First-principles data

ErZnAsSe (No. 129), (102) surface plane by r2SCAN => γ_surf 0.5 J m⁻²
SrLa2MgRu (No. 123) by r2SCAN => size of the Mg NMR quadrupolar coupling CQ 15.8 MHz, highest pure quadrupole resonance frequency of magnesium 4.74 MHz, EFG Vzz (Ru) -16.8 ×10²¹ V/m², ruthenium electric field gradient (EFG) asymmetry parameter 0.00, size of the Ru NMR quadrupolar coupling CQ 187 MHz, highest pure quadrupole resonance frequency of ruthenium 56.2 MHz
orthorhombic PbHfO3 (No. 55) by BLYP => C33 220 GPa, C44 69.7 GPa, C66 68.4 GPa
SrAs (No. 71), (100) surface plane, 13.7 Å film by r2SCAN+D3(BJ) => surface electron affinity χ 2.6 eV
RaZn2O3 (No. 139) by r2SCAN => mean Bader effective charge QB of Ra 1.58 e, mean Bader effective charge QB of Zn 1.26 e, mean Bader effective charge QB of O -1.37 e
Ge2SeTe (No. 8), -1.5% biaxial strain in the (001) plane by PBEsol => calculated band gap 0.2 eV
LiCdPS4 (No. 82) by r2SCAN => conduction-band density-of-states effective mass 1.6 m_0, Nc at room temperature 5.2e+19 cm^-3, E_CB2 − E_CB1 0.83 eV, effective mass of holes 1.3 m_0, valence-band density-of-states effective mass 1.9 m_0, VB effective density of states at room temperature 6.7e+19 cm^-3
SrYGa (No. 63) by r2SCAN => Drude plasma energy ħΩ_p 2.13 eV, Fermi-surface rms average of vF 3.13 ×10⁵ m/s, λ × ρ0 39.4 ×10⁻¹⁶ Ω m², min. plasma freq. 0.45 eV, plasma frequency along the direction where it is highest 2.70 eV, ρλ along the most favorable axis 23.4 ×10⁻¹⁶ Ω m²
Nb5Fe (No. 123), -0.8% biaxial strain in the (001) plane by r2SCAN+rVV10 => density of states within about 0.2 eV of the Fermi energy 0.973 states/eV per atom, spin polarization ratio near the Fermi energy 10.13 %, maximum spin magnetic moment on a single atom 2.003 μB, E_strain 1.788 meV atom⁻¹, ⟨σ∥⟩ (tension positive) -2.067 GPa
GaAl(BO3)2 (No. 148), p-type conduction by HSE06 + spin-orbit coupling => thermopower S with 1e+18 carriers/cm³ at 900 K 857 μV/K, thermopower S with 1e+19 carriers/cm³ at 900 K 658 μV/K, thermopower S with 1e+20 carriers/cm³ at 900 K 461 μV/K, thermopower S with 1e+21 carriers/cm³ at 900 K 268 μV/K
InAl3Sb4 (No. 25) by PBEsol+D3(BJ) => lowest optical-branch frequency at the BZ center (negative for an imaginary mode) 42.36 cm-1
CsRbTiS3 (No. 12) by r2SCAN + spin-orbit coupling => electronic band gap at the r2SCAN+SOC level 1.75 eV